DFT results

Formula	Space group	Case	Method	Result
Zn9K4Sb14	R3m	temperature: 300	Boltzmann equation in PET-MAD, on a structure that the potential relaxed and DFT didn't	fractional contribution of the wave-like channel to κ_ph at T = 300 K from the BTE using a machine-learning potential (MLP) 13.00 %; relative contribution of four-phonon processes to the scattering of heat-carrying modes at 300 K, from the Boltzmann transport equation with a machine-learned potential 12.0 %; MLIP-BTE mean free path Λ_50 at 50% thermal conductivity accumulation at 300 K 42.3 nm; κ_ph(300 K) along a from Boltzmann transport with a machine-learned force field 1.09 W/m·K; κ_ph,b (300 K, MLIP + BTE) 1.09 W/m·K; lattice contribution to the c-axis thermal conductivity at 300 K from Boltzmann transport theory with a machine learning potential (MLP) 1.31 W/m·K
GaAg5Sc6	Cmmm	-	DFT (r2SCAN)	shear modulus μ 37.3 GPa; Young's modulus 98.0 GPa; transverse contraction ratio 0.32; theoretical density 6.16 g/cm3; inverse volume compressibility 88.7 GPa; universal elastic anisotropy index 0.98
ordered Sr0.75Ca0.25O	Cmmm	vanadium dopant on a Ca site	r²SCAN with HSE06 band edges	0–0 transition energy for hole capture starting from charge state +1 2.51 eV; structural relaxation energy after a defect of charge +1 captures a hole 1.24 eV; average phonon energy ⟨ħω⟩ for hole trapping at a defect of charge +1 54 meV; lower bound on the Huang–Rhys factor S for hole capture in charge state +1 22.9; emission maximum assuming radiative hole capture by a center of charge +1 1.27 eV
Y3TaO7	Cmcm	holes	r²SCAN with spin–orbit coupling	Seebeck coefficient α for a doping density of 1e+18/cm³ at 300 K 583 μV K⁻¹; Seebeck coefficient α for a doping density of 1e+19/cm³ at 300 K 386 μV K⁻¹; Seebeck coefficient α for a doping density of 1e+20/cm³ at 300 K 197 μV K⁻¹; Seebeck coefficient α for a doping density of 1e+21/cm³ at 300 K 74 μV K⁻¹